Computed values

With r2SCAN, we obtain for Al4Au2Sc3 in C2/m, No. 12 a resistivity times mean free path along worst axis of 21.6 ×10⁻¹⁶ Ω m². Calculations on Cu2Pd3Ti4 in C2/m, No. 12 with r2SCAN yield a resistivity times mean free path along worst axis of 20.9 ×10⁻¹⁶ Ω m².